Computed values

When Ru4GeSi3 (R3) is calculated with MACE-MPA-0 (machine-learned potential), the cell volume (hexagonal axes, 24 atoms) is 325.3 Å³ and the volume per atom is 13.55 Å³. We ran EAM (force field) on W2CoPd4Cu (P4/mmm) and found that its cell volume (Z = 1) is 117.4 Å³. We ran rev-vdW-DF2 on InB3N4 (Pmm2) and found that its cell volume (Z = 1) is 91.23 Å³ and its volume per atom is 11.40 Å³. When WCo3 (R-3m) is calculated with PBEsol, the cell volume (hexagonal axes) is 401.1 Å³ and the number of atoms in the cell is 36. We ran HSE12+SOC on CaAuCd3 (I4mm) and found that its cell volume (Z = 2) is 243.5 Å³. When HfMo2TiN2 (Pm) is calculated with PBEsol, the cell volume (6 atoms) is 74.91 Å³ and the volume per atom is 12.48 Å³. When CsErS2 (R-3m) is calculated with r2SCAN, the cell volume (hexagonal axes, Z = 3) is 344.1 Å³ and the volume per atom is 28.68 Å³. We ran r2SCAN+rVV10 on BiF3 (R-3c) and found that its cell volume (hexagonal axes) is 426.0 Å³, its number of atoms in the cell is 24 and its volume per atom is 17.75 Å³. When Ba2Si3O8 (P2_1/c) is calculated with PBEsol, the cell volume is 807.4 Å³ and the number of formula units Z is 4. When Y3BiO4Se2 (Amm2) is calculated with r2SCAN, the cell volume (20 atoms) is 356.2 Å³ and the volume per atom is 17.81 Å³. When HfTiO4 (R-3m) is calculated with PBEsol, the cell volume (hexagonal axes) is 354.6 Å³ and the number of atoms in the cell is 36. When Mn2AlTe4 (I-4) is calculated with r2SCAN, the cell volume is 448.3 Å³, the number of formula units Z is 2 and the volume per atom is 32.02 Å³. We ran PBE on PrTiO2S (P4/mmm) (remark: not the ground state) and found that its cell volume is 75.79 Å³ and its number of formula units Z is 1. We ran LDA on YScNi2Ga10 (Pmmm) and found that its cell volume is 220.8 Å³, its number of formula units Z is 1 and its volume per atom is 15.77 Å³. We ran PET-OMAD-S (machine-learned potential) on Hg6S5Se (R3m) and found that its cell volume (hexagonal axes) is 931.6 Å³ and its number of atoms in the cell is 36. We ran r2SCAN on AgInGa (Pmmm) and found that its cell volume is 124.3 Å³ and its number of formula units Z is 2. When CdHgZn2Se4 (P-42m) is calculated with vdW-DF2, the cell volume is 233.7 Å³ and the number of formula units Z is 1. We ran r2SCAN on BaPb7Zr7TcO24 (R3) and found that its cell volume (hexagonal axes) is 1717 Å³, its number of atoms in the cell is 120 and its volume per atom is 14.31 Å³. When HfFe2Ge2 (I4/mmm) is calculated with r2SCAN, the cell volume is 151.5 Å³ and the number of formula units Z is 2. When LaCrCl6 (Fm-3m) is calculated with PBEsol+U, the cell volume (Z = 4) is 1037 Å³. We ran optB86b-vdW on Ta4Al3Ru (Im-3m) and found that its cell volume is 260.3 Å³ and its number of atoms in the cell is 16. When MgZrN2 (Fd-3m) is calculated with r2SCAN, the cell volume (64 atoms) is 736.0 Å³. We ran r2SCAN on La5Si3 (C2/m) and found that its cell volume is 945.9 Å³ and its number of atoms in the cell is 32. When Li2SrCrN3 (Pbca) is calculated with r2SCAN, the cell volume is 697.2 Å³ and the number of atoms in the cell is 56.